HfFe4B2 (hafnium iron boride) (P42/mnm) / r²SCAN+SOC / μ_orb of Fe (spins ∥ c): 0.054 μ_B / orbital magnetic moment of iron with spins along the a axis: 0.049 μ_B
Na2CoHfF8 (sodium cobalt hafnium fluoride) (Cmmm) / r²SCAN+U / E_f: -3.3 eV per atom